crystal & space group & theory & result \\
\hline
defect chalcopyrite CdAl2Se4 & I-4 & DFT-r2SCAN & n (E ⊥ c) 2.375; refractive index for light polarized along the c axis 2.353 \\
triclinic MgGaAlTeSe$_3$ & P1, No. 1 & DFT-r2SCAN & n for E ∥ (θ = 85° from z, φ = 52° from x) 2.401; n for E ∥ (θ = 74° from z, φ = −39° from x) 2.415; n for E ∥ (θ = 17° from z, φ = 158° from x) 2.466 \\